crystal  symmetry  functional  remark  result
Pt4SiGe  No. 187  MACE-MPA-0 (machine-learned potential)  -  cell volume 91.78 Å³; number of formula units Z 1
TiFe4Ir  F-43m  DFT (r2SCAN)  doubtful  unit cell volume (24 atoms) 308.5 Å³
Th5GeSe4  No. 71  DFT (r2SCAN)  -  cell volume (Z = 2) 533.8 Å³
Zr3PdPt2Zn3In3  No. 44  hybrid DFT (HSE06)  -  volume of the conventional unit cell 429.6 Å³; number of formula units Z 2
LiWPt6 intermetallic  No. 123  DFT (r2SCAN)  -  cell volume V 118.2 Å³; number of formula units Z 1
AgHg2GaSe2S2  No. 8  r2SCAN+SOC  -  volume of the unit cell 406.1 Å³; number of formula units Z 2
Ti3TaC2N2  No. 166  DFT (PBEsol)  -  unit cell volume (hexagonal axes, Z = 3) 237.6 Å³; volume per atom 9.902 Å³
BeZrTe  Cmmm  r2SCAN+rVV10  -  cell volume 268.0 Å³; number of atoms in the cell 12
platinum germanide (PtGe4)  No. 152  DFT (PBEsol)  -  volume of the unit cell 266.7 Å³; number of atoms in the cell 15; volume per atom 17.78 Å³
ordered Ge0.5Si0.5O2  No. 173  DFT (PBE)  -  unit cell volume 204.3 Å³; number of atoms in the cell 12
SiSn  Cm  DFT (PBEsol)  -  unit cell volume (12 atoms) 317.8 Å³
titanium ruthenium silicide (Ti2RuSi)  No. 140  DFT (r2SCAN)  -  unit cell volume 485.4 Å³; number of atoms in the cell 32; volume per atom 15.17 Å³
HfNb2Ni6Ga3 intermetallic  No. 71  BEEF-vdW  -  volume of the conventional unit cell (24 atoms) 329.5 Å³; volume per atom 13.73 Å³
CuTlSSe  No. 25  DFT (PBEsol)  -  volume of the conventional unit cell (Z = 1) 93.84 Å³
MgIr2Be2 intermetallic  No. 127  DFT (r2SCAN)  -  unit cell volume (Z = 2) 117.4 Å³
Sb2O5  No. 15  hybrid DFT (HSE06)  -  volume of the conventional unit cell 321.4 Å³; number of formula units Z 4
CaCu2SiS2Se2  Fmm2  DFT (PBEsol)  doubtful: it relaxed to a cell whose proportions differ from the given one's by over 8%  cell volume 659.5 Å³; number of formula units Z 4
Zr6BSnSi  No. 174  DFT (PBEsol)  -  unit-cell volume (Z = 1) 173.0 Å³
magnesium zinc oxide (Mg2ZnO3)  No. 36  rigid-ion Morse (force field)  -  unit-cell volume 286.1 Å³; number of formula units Z 4
tantalum phosphide (TaP)  No. 109  DFT (PBEsol)  -  cell volume (8 atoms) 123.7 Å³
M-Nb2O5  -  CHGNet 0.3.0 (machine-learned potential)  -  volume of the unit cell 1664 Å³; number of formula units Z 16
barium hafnium phosphide (BaHfP2)  No. 122  DFT (r2SCAN)  -  unit cell volume 481.3 Å³; number of formula units Z 4
HgTeS3  No. 14  DFT (r2SCAN)  -  unit cell volume 534.8 Å³; number of formula units Z 4
Ti4B2PSe  No. 187  DFT-LDA  -  volume of the unit cell 105.2 Å³; number of atoms in the cell 8